Computed values

formula & space group & method & remark & result \\
\hline
monoclinic ZrInBr$_{5}$ & C2/c & r2SCAN+rVV10 & - & energy above the convex hull 84 meV per atom; E$_{coh}$ per atom 3.57 eV per atom; density ρ 4.46 g/cc \\
rhombohedral AcMo$_{3}$B$_{4}$O$_{12}$ & R32 & r2SCAN+U & - & energy above the convex hull 29 meV per atom; density ρ 5.42 g/cc; formation energy with SOC -2.620 eV per atom \\
cubic PtZrMg$_{2}$ & F$\bar{4}$3m & DFT-r2SCAN & - & energy above the convex hull 30 meV per atom; E$_{coh}$ per atom 4.32 eV per atom; density ρ 7.70 g/cc; formation energy with SOC -0.615 eV per atom \\
Sc6ReO12 & R-3 & DFT-r2SCAN & - & energy above the convex hull 14 meV per atom; E$_{coh}$ per atom 6.87 eV per atom; density ρ 5.01 g/cc; formation energy with SOC -3.401 eV per atom \\
rhombohedral W$_{3}$ZrTl$_{2}$O$_{12}$ & R$\bar{3}$m & DFT-r2SCAN & - & energy above the convex hull 28 meV per atom; E$_{coh}$ per atom 6.10 eV per atom; density ρ 7.28 g/cc; formation energy with SOC -2.304 eV per atom \\
triclinic Cm$_{6}$OsBr$_{10}$ & P$\bar{1}$ & r2SCAN+rVV10 & - & energy above the convex hull 10 meV per atom; E$_{coh}$ per atom 4.51 eV per atom; density ρ 7.37 g/cc; total magnetization 0.00 μB per formula unit; formation energy with SOC -1.641 eV per atom \\
CuTi2O5 & C2/c & r2SCAN+U & - & energy above the convex hull 57 meV per atom; density ρ 4.68 g/cc \\
rhombohedral TbLiSe$_{2}$ & R$\bar{3}$m & DFT-r2SCAN & 4f levels left out & energy above the convex hull 0.0 meV per atom; density ρ 5.76 g/cc \\
orthorhombic PaS$_{2}$Cl & Cmcm & r2SCAN+rVV10 & - & energy above the convex hull 8 meV per atom; E$_{coh}$ per atom 5.46 eV per atom; density ρ 5.99 g/cc; formation energy with SOC -1.897 eV per atom \\
orthorhombic InSr$_{2}$SbS$_{5}$ & Cmc2$_{1}$ & r2SCAN+rVV10 & - & energy above the convex hull 14 meV per atom; E$_{coh}$ per atom 4.17 eV per atom; density ρ 4.30 g/cc; formation energy with SOC -1.419 eV per atom \\
monoclinic NpNa$_{2}$Cs$_{3}$S$_{6}$ & C2/m & r2SCAN+rVV10 & - & energy above the convex hull 160 meV per atom; E$_{coh}$ per atom 3.61 eV per atom; density ρ 4.20 g/cc; formation energy with SOC -1.302 eV per atom \\
orthorhombic USrLi$_{2}$Cl$_{8}$ & Cmmm & r2SCAN+U & - & energy above the convex hull 52 meV per atom; density ρ 3.12 g/cc \\
triclinic C$_{15}$H$_{14}$F$_{3}$N$_{3}$O$_{3}$ & P$\bar{1}$ & r2SCAN+rVV10 & - & energy above the convex hull 363 meV per atom; E$_{coh}$ per atom 4.87 eV per atom; density ρ 1.56 g/cc \\
orthorhombic K$_{2}$N$_{2}$SO$_{5}$ & Pnma & DFT-r2SCAN & - & energy above the convex hull 306 meV per atom; E$_{coh}$ per atom 4.01 eV per atom; density ρ 2.58 g/cc \\
triclinic IrRbF$_{6}$ & P$\bar{1}$ & DFT-r2SCAN & - & energy above the convex hull 0.0 meV per atom; E$_{coh}$ per atom 3.79 eV per atom; density ρ 5.15 g/cc; formation energy with SOC -2.179 eV per atom \\
Ca3Th2ZrN6 & C2/m & DFT-r2SCAN & - & energy above the convex hull 47 meV per atom; E$_{coh}$ per atom 6.02 eV per atom; density ρ 6.70 g/cc; formation energy with SOC -1.639 eV per atom \\
monoclinic BaCuTe$_{2}$O$_{6}$ & C2/c & r2SCAN+U & - & energy above the convex hull 24 meV per atom; density ρ 5.13 g/cc; formation energy with SOC -1.600 eV per atom \\
monoclinic MnZnCl$_{4}$ & P2/m & r2SCAN+U+rVV10 & - & energy above the convex hull 13 meV per atom; density ρ 3.31 g/cc \\
monoclinic PbBiO$_{5}$N & Cm & r2SCAN+rVV10 & - & energy above the convex hull 0.0 meV per atom; E$_{coh}$ per atom 4.11 eV per atom; density ρ 7.41 g/cc; formation energy with SOC -0.928 eV per atom \\
tetragonal ZnSrSbF & P4/nmm & DFT-r2SCAN & - & energy above the convex hull 0.0 meV per atom; E$_{coh}$ per atom 3.65 eV per atom; density ρ 5.58 g/cc; formation energy with SOC -1.978 eV per atom \\
trigonal FeMnTlCl$_{6}$ & P312 & r2SCAN+U+rVV10 & - & energy above the convex hull 24 meV per atom; density ρ 3.59 g/cc; formation energy with SOC -1.245 eV per atom \\
tetragonal Mg$_{2}$SiTe$_{4}$ & I$\bar{4}$2m & r2SCAN+rVV10 & - & energy above the convex hull 42 meV per atom; E$_{coh}$ per atom 3.22 eV per atom; density ρ 4.11 g/cc; formation energy with SOC -0.579 eV per atom \\
tetragonal PdZnCs$_{2}$Cl$_{6}$ & I4/mmm & r2SCAN+rVV10 & - & energy above the convex hull 39 meV per atom; E$_{coh}$ per atom 3.17 eV per atom; density ρ 4.01 g/cc \\
orthorhombic AuCuRb$_{2}$F$_{8}$ & Immm & DFT-r2SCAN & - & energy above the convex hull 37 meV per atom; E$_{coh}$ per atom 3.36 eV per atom; density ρ 4.92 g/cc; formation energy with SOC -2.052 eV per atom \\
triclinic C$_{14}$H$_{19}$NO$_{3}$S & P$\bar{1}$ & r2SCAN+rVV10 & - & energy above the convex hull 169 meV per atom; E$_{coh}$ per atom 4.66 eV per atom; density ρ 1.50 g/cc \\
cubic GaYF$_{6}$ & Fm$\bar{3}$m & DFT-r2SCAN & - & energy above the convex hull 43 meV per atom; E$_{coh}$ per atom 5.18 eV per atom; density ρ 3.39 g/cc \\
monoclinic BaSbF$_{7}$ & P2$_{1}$/c & DFT-r2SCAN & - & energy above the convex hull 67 meV per atom; E$_{coh}$ per atom 4.26 eV per atom; density ρ 4.69 g/cc; formation energy with SOC -3.065 eV per atom \\
monoclinic AcCeNa$_{2}$S$_{4}$ & P2/m & r2SCAN+rVV10 & - & energy above the convex hull 10 meV per atom; E$_{coh}$ per atom 4.93 eV per atom; density ρ 4.37 g/cc; formation energy with SOC -2.081 eV per atom \\
orthorhombic Mn$_{4}$Y$_{2}$Ba$_{2}$O$_{11}$ & Cmmm & r2SCAN+U & - & energy above the convex hull 20 meV per atom; density ρ 6.02 g/cc \\
monoclinic MgCuNaS$_{2}$ & P2/c & DFT-r2SCAN & - & energy above the convex hull 73 meV per atom; E$_{coh}$ per atom 3.61 eV per atom; density ρ 2.74 g/cc \\
hexagonal LaFrS$_{2}$ & P6$_{3}$/mmc & r2SCAN+rVV10 & - & energy above the convex hull 0.0 meV per atom; density ρ 5.36 g/cc; formation energy with SOC -2.155 eV per atom \\
trigonal ordered Sr$_{0.5}$Ca$_{0.5}$OHCl & P3m1 & DFT-r2SCAN & - & energy above the convex hull 13 meV per atom; E$_{coh}$ per atom 4.44 eV per atom; density ρ 2.81 g/cc \\